Simulation summary

formula & symmetry & method & result \\
\hline
TbPd₂Ga & Pnma & r2SCAN & ε$_{2}$ at 0.5 eV excluding the intraband (Drude) term 58; ε$_{2}$ at 0.75 eV excluding the intraband (Drude) term 35; ε$_{2}$ at 1 eV excluding the intraband (Drude) term 33; ε$_{2}$ at 1.25 eV excluding the intraband (Drude) term 26; ε$_{2}$ at 1.5 eV excluding the intraband (Drude) term 23; ε$_{2}$ at 2 eV excluding the intraband (Drude) term 19 \\
BaIn$_{2}$Ga$_{4}$ & Immm, No. 71 & r2SCAN & ε$_{2}$ at 3 eV excluding the intraband (Drude) term 15; ε$_{2}$ at 5 eV excluding the intraband (Drude) term 4.6 \\
Ta4Nb5Pd & P4/mmm & r2SCAN & ε$_{2}$ at 3 eV excluding the intraband (Drude) term 16; ε$_{2}$ at 5 eV excluding the intraband (Drude) term 16 \\
Zr$_{2}$In$_{3}$ & Fdd2, No. 43 & r2SCAN & ε$_{2}$ at 0.5 eV excluding the intraband (Drude) term 43; ε$_{2}$ at 0.75 eV excluding the intraband (Drude) term 30; ε$_{2}$ at 1 eV excluding the intraband (Drude) term 27; ε$_{2}$ at 1.25 eV excluding the intraband (Drude) term 25; ε$_{2}$ at 1.5 eV excluding the intraband (Drude) term 25; ε$_{2}$ at 2 eV excluding the intraband (Drude) term 20 \\
TaSe$_{2}$ (tantalum diselenide) & C2/m, No. 12 & r2SCAN+rVV10 & ε$_{2}$ at 0.5 eV excluding the intraband (Drude) term 16; ε$_{2}$ at 0.75 eV excluding the intraband (Drude) term 14; ε$_{2}$ at 1 eV excluding the intraband (Drude) term 15; ε$_{2}$ at 1.25 eV excluding the intraband (Drude) term 17; ε$_{2}$ at 1.5 eV excluding the intraband (Drude) term 20; ε$_{2}$ at 2 eV excluding the intraband (Drude) term 11 \\
Mg5Au4Ga4 & I4/m & r2SCAN & ε$_{2}$ at 3 eV excluding the intraband (Drude) term 8.2; ε$_{2}$ at 5 eV excluding the intraband (Drude) term 2.2 \\
YbZrAs$_{2}$ & R-3m, No. 166 & r2SCAN & ε$_{2}$ at 3 eV excluding the intraband (Drude) term 8.3; ε$_{2}$ at 5 eV excluding the intraband (Drude) term 10 \\
LaScNi2 & R-3m & r2SCAN & ε$_{2}$ at 0.5 eV excluding the intraband (Drude) term 50; ε$_{2}$ at 0.75 eV excluding the intraband (Drude) term 35; ε$_{2}$ at 1 eV excluding the intraband (Drude) term 30; ε$_{2}$ at 1.25 eV excluding the intraband (Drude) term 26; ε$_{2}$ at 1.5 eV excluding the intraband (Drude) term 25; ε$_{2}$ at 2 eV excluding the intraband (Drude) term 23 \\